{"compound": "rubidium hexafluorosilicate (Rb2SiF6)", "space_group": "Fm-3m, no. 225", "method": "r2SCAN+rVV10", "remark": "doubtful: it includes the strain energy of another functional's geometry", "formation enthalpy [eV/atom]": -3.5, "measured": "formation enthalpy = -2838 kJ/mol (single crystal, 298 K)"}
{"compound": "ScSeCl", "space_group": "Pmmn, no. 59", "method": "rev-vdW-DF2", "formation enthalpy [eV/atom]": -2.0}
{"compound": "Ge2SbTe2", "space_group": "Cm", "method": "r2SCAN+D4", "formation enthalpy [eV/atom]": 0.0}
{"compound": "AgKSb", "space_group": "P63/mmc, no. 194", "method": "PBEsol", "formation enthalpy [eV/atom]": -0.2}
{"compound": "WKSbO6", "space_group": "C2, no. 5", "method": "r²SCAN", "formation enthalpy [eV/atom]": -2.0}
{"compound": "Ga2RuNi", "space_group": "Fm-3m, no. 225", "method": "r²SCAN", "formation enthalpy [eV/atom]": -0.3}
{"compound": "CsZnPS4", "space_group": "P21", "method": "r2SCAN+rVV10", "formation enthalpy [eV/atom]": -0.8}
{"compound": "Cs2TeS2", "space_group": "Cmc21, no. 36", "method": "r2SCAN+rVV10", "formation enthalpy [eV/atom]": -1.0}
{"compound": "Ga3NiCa3Ge2", "space_group": "P-62m, no. 189", "method": "PBE", "formation enthalpy [eV/atom]": -0.5}
{"compound": "BiLuO3", "space_group": "P4/nmm, no. 129", "method": "r2SCANh", "formation enthalpy [eV/atom]": -2.5}
{"compound": "Ba5Nb2O11", "space_group": "C2/m, no. 12", "method": "r²SCAN", "formation enthalpy [eV/atom]": -3.0}
{"compound": "CuRb2I3", "space_group": "Pnma, no. 62", "method": "HSEsol", "formation enthalpy [eV/atom]": -1.2}
{"compound": "NbWS2Te2", "space_group": "P-6m2, no. 187", "method": "PBE+D3(BJ)", "formation enthalpy [eV/atom]": -0.6}
{"compound": "ZrTiS6", "space_group": "Pm", "method": "vdW-DF-cx", "formation enthalpy [eV/atom]": -1.2}
{"compound": "SnZrCa2O6", "space_group": "P4/mmm, no. 123", "method": "vdW-DF-cx", "remark": "doubtful: it includes the strain energy of another functional's geometry", "formation enthalpy [eV/atom]": -2.8}
{"compound": "platinum(II) bromide (PtBr2)", "space_group": "P21/c, no. 14", "method": "r2SCAN+D4", "formation enthalpy [eV/atom]": -0.3, "measured": "PtBr2 (phase not stated): formation enthalpy = -82 kJ/mol (298 K)"}
{"compound": "BeCuMg", "space_group": "Imma, no. 74", "method": "r²SCAN", "formation enthalpy [eV/atom]": -0.1}
{"compound": "Bi4Po3", "space_group": "R-3m, no. 166", "method": "vdW-DF-cx", "formation enthalpy [eV/atom]": -0.1}
{"compound": "AlCuLi4Si2", "space_group": "P-4m2, no. 115", "method": "r2SCAN+rVV10", "formation enthalpy [eV/atom]": -0.3}
{"compound": "AuRbF2", "space_group": "Pa-3, no. 205", "method": "r²SCAN", "formation enthalpy [eV/atom]": -1.8}
{"compound": "NiLuGe2Si", "space_group": "Cmmm, no. 65", "method": "r²SCAN", "formation enthalpy [eV/atom]": -0.6}
{"compound": "Ga2GeI8", "space_group": "C2/m, no. 12", "method": "rev-vdW-DF2", "formation enthalpy [eV/atom]": -0.4}
{"compound": "AuCsSe2", "space_group": "P4/mbm, no. 127", "method": "r2SCAN+rVV10", "formation enthalpy [eV/atom]": -0.7}
{"compound": "Co3NTe", "space_group": "Fd-3m, no. 227", "method": "PBEsol", "formation enthalpy [eV/atom]": -0.1}
{"compound": "zinc metasilicate (ZnSiO3)", "space_group": "R32, no. 155", "method": "WC", "formation enthalpy [eV/atom]": -2.2, "measured": "ZnSiO3 (orthorhombic, Pbca): formation enthalpy = -1232 kJ/mol, or -2.554 eV/atom"}
{"compound": "PbLaLiSi", "space_group": "Cmcm, no. 63", "method": "r²SCAN", "formation enthalpy [eV/atom]": -0.6}
{"compound": "CdHf2", "space_group": "I4/mmm, no. 139", "method": "PBEsol", "formation enthalpy [eV/atom]": -0.1}
{"compound": "Ba3Ir2H12", "space_group": "P-3m1", "method": "r²SCAN", "formation enthalpy [eV/atom]": -0.7}
{"compound": "CuPt2Fe3", "space_group": "Cmmm, no. 65", "method": "r2SCAN+rVV10", "formation enthalpy [eV/atom]": -0.2}
{"compound": "WPb3O6", "space_group": "R3, no. 146", "method": "vdW-DF-cx", "formation enthalpy [eV/atom]": -1.6}
{"compound": "Heusler InPd2Lu", "method": "PBEsol", "formation enthalpy [eV/atom]": -0.8}
{"compound": "Al4Ba7Ge9", "space_group": "Fmm2, no. 42", "method": "r²SCAN", "formation enthalpy [eV/atom]": -0.6}